Computed values

La4SbSiTe2 in P2/m by r²SCAN+rVV10 → states at Fermi level with spin-orbit coupling 0.30 per eV per atom
Hf-Co-Pt compound Hf6Co5Pt in Cmmm by DFT (r2SCAN) → states at Fermi level with spin-orbit coupling 0.49 per eV per atom, cohesive energy with spin-orbit coupling 5.89 eV/atom
cesium thallium silver bromide (Cs2TlAg2Br7) in I4/mmm by r²SCAN+rVV10 → states at Fermi level with spin-orbit coupling 0.18 per eV per atom
FeNiIr2 in I4/mmm by DFT (r2SCAN) → states at Fermi level with spin-orbit coupling 0.60 per eV per atom, cohesive energy with spin-orbit coupling 5.58 eV/atom
Ni3Ti-type HfPt3 by DFT (r2SCAN) → states at Fermi level with spin-orbit coupling 0.08 per eV per atom, cohesive energy with spin-orbit coupling 6.49 eV/atom
Zn-Ga-Sn compound ZnGa6Sn2 in C2/m by DFT (r2SCAN) → states at Fermi level with spin-orbit coupling 0.40 per eV per atom
Mg-Hf compound MgHf in P4/nmm by DFT (r2SCAN) → states at Fermi level with spin-orbit coupling 0.38 per eV per atom, cohesive energy with spin-orbit coupling 3.87 eV/atom
francium mercury fluoride (Fr2Hg2F7) in C2/m by DFT (r2SCAN) → states at Fermi level with spin-orbit coupling 0.28 per eV per atom
Mo-Fe-Rh-Pt compound MoFeRhPt in I-4m2 by DFT (r2SCAN) → states at Fermi level with spin-orbit coupling 0.53 per eV per atom
AsSe2Sn3 in I4/mmm by r²SCAN+rVV10 → states at Fermi level with spin-orbit coupling 0.30 per eV per atom
rhodium platinum antimonide (RhPt3Sb8) in R-3 by DFT (r2SCAN) → states at Fermi level with spin-orbit coupling 0.29 per eV per atom
Ge2Sb2Te5 in Cm by r²SCAN+rVV10 → states at Fermi level with spin-orbit coupling 0.05 per eV per atom
lutetium thorium sulfide (Lu2ThS3) in P-3m1 by DFT (r2SCAN) → states at Fermi level with spin-orbit coupling 0.43 per eV per atom
ZrAu6Al in C2/m by DFT (r2SCAN) → states at Fermi level with spin-orbit coupling 0.24 per eV per atom
TiNbAu in P4/nmm by DFT (r2SCAN) → states at Fermi level with spin-orbit coupling 0.87 per eV per atom
Sr-Pd-Au compound Sr5Pd2Au in I4/mcm by DFT (r2SCAN) → states at Fermi level with spin-orbit coupling 0.64 per eV per atom